{"compound": "HfK₂SeS₂", "space_group": "Cmcm, No. 63", "method": "r2SCAN+rVV10", "Hf NQCC (absolute value) [MHz]": 1108, "highest-frequency Hf NQR line [MHz]": 233, "electric field gradient (EFG) Vzz at selenium nuclei [×10²¹ V/m²]": -3.54, "EFG asymmetry (Se)": 0.17, "electric field gradient (EFG) Vzz at sulfur nuclei [×10²¹ V/m²]": 0.21, "EFG asymmetry (S)": 0.79}